DFT results

Formula & Space group & Functional & Result \\
\hline
UPtGe & Pnma, no. 62 & DFT (PBE) & volume of the unit cell (12 atoms) 235.3 Å³ \\
InSb2S4I & C2/m & r2SCAN+rVV10 & volume of the unit cell 407.5 Å³; number of atoms in the cell 16 \\
SrCu2O2 & I4_1/amd, no. 141 & r2SCAN meta-GGA & volume of the unit cell 292.0 Å³; number of atoms in the cell 20 \\
ZnGa4P4S & R3m, no. 160 & vdW-DF2 & volume of the unit cell (hexagonal axes) 666.7 Å³; number of atoms in the cell 30 \\
Sr2GaPaO6 & P2_1/c, no. 14 & r2SCAN meta-GGA & volume of the unit cell (Z = 2) 275.2 Å³ \\
La5Ni2Ge5 & C2/m, no. 12 & r2SCAN meta-GGA & volume of the unit cell 579.1 Å³; number of formula units Z 2 \\
K2SBr6 & Fm-3m & PET-MAD-S 1.6 (machine-learned potential) & volume of the unit cell (36 atoms) 1101 Å³ \\
CuAl2-type Ta2Ni & I4/mcm, no. 140 & r2SCAN+SOC & volume of the unit cell 185.2 Å³; number of atoms in the cell 12 \\